DFT results

* Bi3SbTe6 (P2_1/m): derived from perturbation theory for the dielectric response (r2SCAN) highest principal index of refraction 5.00, ⟨Z*⟩(Bi) 5.05 e